Simulation summary

Sc4In5Al2 (P2/m) was studied in r2SCAN, where its Fermi-level density of states equals 0.45 per eV per atom.

Within r2SCAN, YTi2Si2 (I4/mmm) is found to have a Fermi-level density of states of 0.32 per eV per atom.

Y4GaC2Bi (P-6m2) was studied in r2SCAN, where its Fermi-level density of states equals 0.20 per eV per atom.

Within r2SCAN, Ti5Fe6Al (Immm) is found to have a Fermi-level density of states of 0.26 per eV per atom.

Within r2SCAN, Li4Y5Tl4 (I4/m) is found to have a Fermi-level density of states of 0.35 per eV per atom.

Within r2SCAN, Y12Fe2In3 (I4/mmm) is found to have a Fermi-level density of states of 0.50 per eV per atom.

Ba4ONF2 (P2/m) was studied in r2SCAN, where its Fermi-level density of states equals 0.25 per eV per atom.

Within r2SCAN, YMo2Ge2C (P4/mmm) is found to have a Fermi-level density of states of 0.49 per eV per atom.